{"compound": "amorphous Si9Se91", "method": "r2SCAN+rVV10", "remark": "a learned potential made the glass; this method failed its lab check; its conductivities tend to be low", "thermal conductivity at 600 K from Allen-Feldman theory [W m⁻¹ K⁻¹]": 0.135}
{"compound": "non-crystalline In0.19Ge0.38Se0.43", "method": "r2SCAN+rVV10", "remark": "a learned potential made the glass; this method failed its lab check; its conductivities tend to be low", "thermal conductivity at 100 K from Allen-Feldman theory [W m⁻¹ K⁻¹]": 0.193, "thermal conductivity at 150 K from Allen-Feldman theory [W m⁻¹ K⁻¹]": 0.207, "thermal conductivity at 200 K from Allen-Feldman theory [W m⁻¹ K⁻¹]": 0.213, "thermal conductivity at 250 K from Allen-Feldman theory [W m⁻¹ K⁻¹]": 0.217, "thermal conductivity at 400 K from Allen-Feldman theory [W m⁻¹ K⁻¹]": 0.220, "thermal conductivity at 500 K from Allen-Feldman theory [W m⁻¹ K⁻¹]": 0.221}
{"compound": "amorphous Sb46Ge13Se41", "method": "r2SCAN+rVV10", "remark": "a learned potential made the glass; this method failed its lab check; its conductivities tend to be low", "thermal conductivity at 600 K from Allen-Feldman theory [W m⁻¹ K⁻¹]": 0.153}
{"compound": "non-crystalline La0.32Lu0.3Al0.2Hf0.18O1.59", "method": "r2SCAN+rVV10", "remark": "a learned potential made the glass; this method failed its lab check; its conductivities tend to be low", "thermal conductivity at 600 K from Allen-Feldman theory [W m⁻¹ K⁻¹]": 0.833}
{"compound": "amorphous Si68H32 at 1.885 g/cm³", "method": "r2SCAN+rVV10", "remark": "a learned potential made the glass; the alloy has partly unmixed; this method failed its lab check; its conductivities tend to be low", "thermal conductivity at 100 K from Allen-Feldman theory [W m⁻¹ K⁻¹]": 0.298, "thermal conductivity at 150 K from Allen-Feldman theory [W m⁻¹ K⁻¹]": 0.378, "thermal conductivity at 200 K from Allen-Feldman theory [W m⁻¹ K⁻¹]": 0.425, "thermal conductivity at 250 K from Allen-Feldman theory [W m⁻¹ K⁻¹]": 0.455, "thermal conductivity at 400 K from Allen-Feldman theory [W m⁻¹ K⁻¹]": 0.496, "thermal conductivity at 500 K from Allen-Feldman theory [W m⁻¹ K⁻¹]": 0.507}
{"compound": "non-crystalline Ti0.13Te0.87O2", "method": "r2SCAN+rVV10", "remark": "a learned potential made the glass; this method failed its lab check; its conductivities tend to be low", "thermal conductivity at 600 K from Allen-Feldman theory [W m⁻¹ K⁻¹]": 0.655}
{"compound": "non-crystalline SiAlOxNy (Si:Al = 65:35, O:N = 47:53)", "method": "r2SCAN+rVV10", "remark": "a learned potential made the glass; this method failed its lab check; its conductivities tend to be low", "thermal conductivity at 600 K from Allen-Feldman theory [W m⁻¹ K⁻¹]": 1.55}
{"compound": "non-crystalline Hf0.7Zn0.3O1.7", "method": "r2SCAN+rVV10", "remark": "a learned potential made the glass; this method failed its lab check; its conductivities tend to be low", "thermal conductivity at 100 K from Allen-Feldman theory [W m⁻¹ K⁻¹]": 0.426, "thermal conductivity at 150 K from Allen-Feldman theory [W m⁻¹ K⁻¹]": 0.580, "thermal conductivity at 200 K from Allen-Feldman theory [W m⁻¹ K⁻¹]": 0.695, "thermal conductivity at 250 K from Allen-Feldman theory [W m⁻¹ K⁻¹]": 0.779, "thermal conductivity at 400 K from Allen-Feldman theory [W m⁻¹ K⁻¹]": 0.913, "thermal conductivity at 500 K from Allen-Feldman theory [W m⁻¹ K⁻¹]": 0.953}
{"compound": "non-crystalline Zr0.63Hf0.32La0.05O1.975", "method": "r2SCAN+rVV10", "remark": "a learned potential made the glass; this method failed its lab check; its conductivities tend to be low", "thermal conductivity at 100 K from Allen-Feldman theory [W m⁻¹ K⁻¹]": 0.450, "thermal conductivity at 150 K from Allen-Feldman theory [W m⁻¹ K⁻¹]": 0.634, "thermal conductivity at 200 K from Allen-Feldman theory [W m⁻¹ K⁻¹]": 0.768, "thermal conductivity at 250 K from Allen-Feldman theory [W m⁻¹ K⁻¹]": 0.863, "thermal conductivity at 400 K from Allen-Feldman theory [W m⁻¹ K⁻¹]": 1.01, "thermal conductivity at 500 K from Allen-Feldman theory [W m⁻¹ K⁻¹]": 1.06}
{"compound": "non-crystalline SiOxNy (O:N = 77:23)", "method": "r2SCAN+rVV10", "remark": "a learned potential made the glass; the cells have voids; this method failed its lab check; its conductivities tend to be low", "thermal conductivity at 100 K from Allen-Feldman theory [W m⁻¹ K⁻¹]": 0.442, "thermal conductivity at 150 K from Allen-Feldman theory [W m⁻¹ K⁻¹]": 0.651, "thermal conductivity at 200 K from Allen-Feldman theory [W m⁻¹ K⁻¹]": 0.803, "thermal conductivity at 250 K from Allen-Feldman theory [W m⁻¹ K⁻¹]": 0.917, "thermal conductivity at 400 K from Allen-Feldman theory [W m⁻¹ K⁻¹]": 1.12, "thermal conductivity at 500 K from Allen-Feldman theory [W m⁻¹ K⁻¹]": 1.20}
{"compound": "non-crystalline Hf0.57Ta0.29Zr0.14O2.145", "method": "r2SCAN+rVV10", "remark": "a learned potential made the glass; this method failed its lab check; its conductivities tend to be low", "thermal conductivity at 600 K from Allen-Feldman theory [W m⁻¹ K⁻¹]": 0.925}
{"compound": "amorphous Sb16Te84", "method": "r2SCAN+rVV10", "remark": "a learned potential made the glass; this method failed its lab check; its conductivities tend to be low", "thermal conductivity at 100 K from Allen-Feldman theory [W m⁻¹ K⁻¹]": 0.145, "thermal conductivity at 150 K from Allen-Feldman theory [W m⁻¹ K⁻¹]": 0.151, "thermal conductivity at 200 K from Allen-Feldman theory [W m⁻¹ K⁻¹]": 0.153, "thermal conductivity at 250 K from Allen-Feldman theory [W m⁻¹ K⁻¹]": 0.154, "thermal conductivity at 400 K from Allen-Feldman theory [W m⁻¹ K⁻¹]": 0.155, "thermal conductivity at 500 K from Allen-Feldman theory [W m⁻¹ K⁻¹]": 0.155}
{"compound": "amorphous Si24Ge22S48Te6", "method": "r2SCAN+rVV10", "remark": "a learned potential made the glass; this method failed its lab check; its conductivities tend to be low", "thermal conductivity at 600 K from Allen-Feldman theory [W m⁻¹ K⁻¹]": 0.216}
{"compound": "non-crystalline In0.17Ge0.23Se0.6", "method": "r2SCAN+rVV10", "remark": "a learned potential made the glass; this method failed its lab check; its conductivities tend to be low", "thermal conductivity at 100 K from Allen-Feldman theory [W m⁻¹ K⁻¹]": 0.163, "thermal conductivity at 150 K from Allen-Feldman theory [W m⁻¹ K⁻¹]": 0.175, "thermal conductivity at 200 K from Allen-Feldman theory [W m⁻¹ K⁻¹]": 0.181, "thermal conductivity at 250 K from Allen-Feldman theory [W m⁻¹ K⁻¹]": 0.183, "thermal conductivity at 400 K from Allen-Feldman theory [W m⁻¹ K⁻¹]": 0.186, "thermal conductivity at 500 K from Allen-Feldman theory [W m⁻¹ K⁻¹]": 0.187}
{"compound": "non-crystalline Si0.69P0.16B0.15O2.005", "method": "r2SCAN+rVV10", "remark": "a learned potential made the glass; the cells have voids; this method failed its lab check; its conductivities tend to be low", "thermal conductivity at 100 K from Allen-Feldman theory [W m⁻¹ K⁻¹]": 0.396, "thermal conductivity at 150 K from Allen-Feldman theory [W m⁻¹ K⁻¹]": 0.546, "thermal conductivity at 200 K from Allen-Feldman theory [W m⁻¹ K⁻¹]": 0.653, "thermal conductivity at 250 K from Allen-Feldman theory [W m⁻¹ K⁻¹]": 0.732, "thermal conductivity at 400 K from Allen-Feldman theory [W m⁻¹ K⁻¹]": 0.875, "thermal conductivity at 500 K from Allen-Feldman theory [W m⁻¹ K⁻¹]": 0.929}
{"compound": "non-crystalline SiAlOxNy (Si:Al = 87:13, O:N = 94:6)", "method": "r2SCAN+rVV10", "remark": "a learned potential made the glass; this method failed its lab check; its conductivities tend to be low", "thermal conductivity at 600 K from Allen-Feldman theory [W m⁻¹ K⁻¹]": 1.17}